At the DFT (r2SCAN) level, Al7Ba2Si (P-4m2) shows a Re(ε) at 633 nm of 3.1 and an ε_2 at 633 nm of 30.
At the r2SCAN+U level, a disordered solid solution of CaxSr1−xV4O9 (x = 0.25) (P4/n) shows an energy of mixing of 1.8 meV per atom, a regular-solution interaction parameter of 0.134 eV per shared site, a net spin magnetization of 0.00 Bohr magnetons per atom, a ρ_calc of 3.87 g/cm^3 and an excess volume relative to Vegard's law of -0.5 %.
At the DFT (r2SCAN) level, MgRhPdSn (F-43m) shows a volume-specific absorption cross-section σ_abs/V of a small sphere in H₂O (400–700 nm) of 25 μm²/μm³ and a volume-specific absorption cross-section σ_abs/V of a small sphere in H₂O (700–1350 nm) of 9.2 μm²/μm³.
According to r2SCAN+rVV10 with HSE06 band edges, a sulfur-on-tellurium antisite defect (STe) in S2Sc2Te (Immm) (in the growth that favours it most) has a defect formation energy of the 0 charge state for E_F at the valence band edge of 0.38 eV.
According to r2SCAN+rVV10 shifted to the HSE06 gap, HgInTeI (P3m1) has an ordinary refractive index at 589 nm of 3.09 and a RI at 589 nm (along c) of 3.53.
At the r2SCAN+rVV10 level, N4Ra4V (P-1) shows an electric field gradient (EFG) V_zz at vanadium nuclei of -1.52 ×10²¹ V/m², an EFG asymmetry parameter η at the V site of 0.38, a magnitude of e²qQ/h at the V site of 1.91 MHz and a highest-frequency V NQR line of 0.404 MHz.
At the DFT (r2SCAN) level, Sc2AuZn (Pmmn) shows a calculated band gap E_g of 0.0 eV.
At the hybrid DFT (HSE06) level, C2TiV (P63/mmc) shows a calculated band gap E_g of 0.0 eV.
According to r2SCAN+U, Sr2CoWO6 (P-1) has an energy above the ground-state hull of 0.0 meV per atom and a ρ_calc of 6.83 g/cm^3.
At the r2SCAN+rVV10 level, R-3c InF3(01-12) on R-3 CaPdF6(01-12) shows an ideal work of separation (W_sep) of 1.17 J/m2, a shortest nearest-neighbor distance across the interface of 2.16 Å and an interfacial dipole energy of -0.501 eV.
According to DFT (r2SCAN), the (10-10) face of Al2O6W (P6/mcc) has a surface energy of 0.7 J/m2.
According to DFT (r2SCAN), O5PbTi2 (C2) has a formation energy from the elements of -2.8 eV atom⁻¹.
At the DFT (r2SCAN) level, FePt2Zr6 (Amm2) shows a closest Zr–Fe contact distance of 2.50 Å and a closest Zr–Pt contact distance of 2.80 Å.
At the r2SCAN+SOC level, AlInSe3 (Cc) (remark: doubtful) shows a directional harmonic mean hole mass ⟨1/m_h*⟩⁻¹ of 1.939 m_e.
According to DFT (r2SCAN), P2V3 (P4/m) has a relative change in magnetic moment per unit volumetric strain, (dM/M)/(dV/V) of 6.34 and a bulk modulus of elasticity of 156 GPa.
According to M06-2X, Al2As2GaInSb2 (Cm) (+1.2% uniaxial strain along [010]) has a calculated minimum direct band gap of 3.471 eV.